Within DFT-r2SCAN, Zn3Pt4Mg (space group P4/mmm) is found to have a unit cell volume of 115.4 Å³ and a number of formula units Z of 1.

Within r²SCAN+rVV10, Rb2NiP2 (space group Cmcm) is found to have a unit cell volume (Z = 4) of 524.4 Å³ and a volume per atom of 26.22 Å³.

Ca4GeTeSe4 (space group I4/m) was studied in PET-OMAD-S (machine-learned potential), where its unit cell volume equals 514.6 Å³, its number of atoms in the cell equals 20 and its volume per atom equals 25.73 Å³.

Within r²SCAN+U+rVV10, VFrCl3 (space group P63/mmc) is found to have a volume of the conventional unit cell (Z = 2) of 277.3 Å³ and a volume per atom of 27.73 Å³.